First-principles data

DFT (r2SCAN) run on C3Ca2Ni5 (space group No. 127) finished: resistivity × MFP, worst axis = 17.5 ×10⁻¹⁶ Ω m²
r2SCAN+rVV10 run on AuBa2HfSe5 (space group No. 36) finished: resistivity × MFP, worst axis = 727 ×10⁻¹⁶ Ω m²